With HSE, we obtain for CoLa2Ba2Te2O12 in R-3 a high-frequency dielectric constant of 3.95, a refraction index of 1.99, a linear birefringence of 0.077, a reflectivity below the band gap of 0.109 and an electronic polarizability volume of 31.0 Å³ per formula unit. Calculations on HfMgN2 in R-3m with HSE yield a high-frequency dielectric constant of 6.69, a refraction index of 2.59, a linear birefringence of 0.328, a reflectivity below the band gap of 0.196 and an electronic polarizability volume of 7.01 Å³ per formula unit. In the lab, NbO2 (low-temperature phase (distorted rutile), I41/a) shows an electronic permittivity of 7.2 (in the basal plane, 298 K, IR reflectance oscillator fit). With HSE, we obtain for NbO2 in P21/c a high-frequency dielectric constant of 8.16, a refraction index of 2.86, a linear birefringence of 0.561, a reflectivity below the band gap of 0.232 and an electronic polarizability volume of 6.10 Å³ per formula unit. With r²SCAN and r²SCAN+rVV10, we obtain for C5H9LuN2O8 in C2221 a high-frequency dielectric constant of 2.53, an ionic permittivity of 3.48, a refraction index of 1.59, a linear birefringence of 0.071, a reflectivity below the band gap of 0.052 and an electronic polarizability volume of 19.9 Å³ per formula unit. Experiment gives As2S3 (amorphous) a refractive index of 2.4 (fiber glass). Experiment gives As2S3 (orpiment, P21/c) a size of the birefringence of 0.6 (at 589 nm). Experiment gives As2S3 (phase not stated) an electronic permittivity of 7.5. With r²SCAN and r²SCAN+rVV10, we obtain for anorpiment (As2S3) a high-frequency dielectric constant of 6.24, an ionic permittivity of 1.85, a refraction index of 2.50, a linear birefringence of 0.389, a reflectivity below the band gap of 0.183 and an electronic polarizability volume of 18.7 Å³ per formula unit. With r²SCAN and r²SCAN+rVV10, we obtain for AlAsO3 in R-3 a high-frequency dielectric constant of 3.32, an ionic permittivity of 3.68, a refraction index of 1.82, a linear birefringence of 0.113, a reflectivity below the band gap of 0.085 and an electronic polarizability volume of 6.43 Å³ per formula unit. Calculations on ScNH3Br3 in P-1 with HSE yield a high-frequency dielectric constant of 3.25, a refraction index of 1.80, a linear birefringence of 0.104, a reflectivity below the band gap of 0.082 and an electronic polarizability volume of 15.6 Å³ per formula unit. Calculations on SrAs in P-62m with r²SCAN and r²SCAN+rVV10 yield a high-frequency dielectric constant of 7.36, an ionic permittivity of 4.06, a refraction index of 2.71, a linear birefringence of 0.714, a reflectivity below the band gap of 0.213 and an electronic polarizability volume of 9.90 Å³ per formula unit.